DFT results

Compound	Space group	System	Method	Remark	Result
Zn3Mn2Ta4O16	P1	-	DFT (r2SCAN)	-	cell volume per atom 11.5 Å³ per atom
amorphous Si60Sr40 oxide	-	-	r2SCAN+rVV10	a learned potential made the glass; this method failed its lab check; its conductivities tend to be low	vibrational thermal conductivity at 600 K in the Allen–Feldman model 0.710 W/(m K)
rhombohedral indium gallium oxide In<sub>3</sub>GaO<sub>6</sub>	R3	(10-14) surface	DFT (r2SCAN)	may be polar	specific surface energy 1.49 J m-2
hexagonal ZnO(0001)A/hexagonal MoSe<sub>2</sub>(0001) stack	-	-	r2SCAN+rVV10	-	work of separation 0.57 J m-2; smallest cross-interface atomic separation 2.73 angstrom; interfacial dipole shift 0.51 eV
monoclinic C<sub>10</sub>H<sub>6</sub>F<sub>4</sub>O<sub>4</sub>	P2<sub>1</sub>/c	-	r2SCAN+rVV10	-	first-neighbor distance r(C–H) 1.09 angstrom; first-neighbor distance r(C–O) 1.21 angstrom; first-neighbor distance r(C–F) 1.33 angstrom; smallest carbon–carbon separation d<sub>min</sub> 1.38 angstrom
tetragonal barium copper gallium germanide BaCuGaGe<sub>2</sub>	I-4m2	-	DFT (r2SCAN)	-	optical reflectivity R at 450 nm 52 %; optical reflectivity R at 550 nm 55 %; optical reflectivity R at 633 nm 53 %; optical reflectivity R at 650 nm 51 %
V4CrMn	P4/mmm	-	SCAN+rVV10	-	D(E) averaged from about 0.2 eV below to about 0.2 eV above E<sub>F</sub> 0.806 states/eV per atom
rhombohedral indium tungsten oxide In<sub>6</sub>WO<sub>12</sub>	R-3	-1.5% biaxial strain parallel to (11-20)	CAM-B3LYP	-	computed E<sub>g</sub>^dir 6.931 eV
monoclinic strontium nickel carbide Sr<sub>3</sub>NiC<sub>4</sub>	C2/m	-	hybrid DFT (HSE06)	-	computed electronic band gap 0.00 eV
orthorhombic yttrium scandium gallium nitride YSc<sub>2</sub>GaN<sub>4</sub>	Cmmm	-2.4% equibiaxial strain in (001), other strain components zero	DFT (PBEsol)	-	minimum optical phonon frequency ω<sub>min</sub> at the Γ point (imaginary modes negative) 113.1 cm⁻¹
triclinic cobalt scandium bromide CoSc<sub>6</sub>Br<sub>10</sub>	P-1	-	r2SCAN+rVV10	-	ΔH<sub>f</sub> -1.66 eV atom⁻¹
monoclinic Na<sub>6</sub>Ni<sub>3</sub>MnSb<sub>2</sub>O<sub>12</sub>	P2	-	r2SCAN+U	-	magnetic moment per atom 0.12 μB per atom